Calculated properties

| formula | space group | method | mean ε2 of the transitions between bands from 800 to 2500 nm | mean absorption of a small sphere in water from 700 to 1350 nm [μm² per μm³] | mean absorption of a small sphere in water from 400 to 700 nm [μm² per μm³] |
|---|---|---|---|---|---|
| rhombohedral trinickel carbide | - | r2SCAN | 37.9 | 5.8 | 15.9 |
| Y4TeS2 | R-3m | r2SCAN+rVV10 | 34.1 | 7.9 | 27.5 |
| Pr4BiPdSe3 | Amm2 | r2SCAN+rVV10 | 18.3 | 13.3 | 18.5 |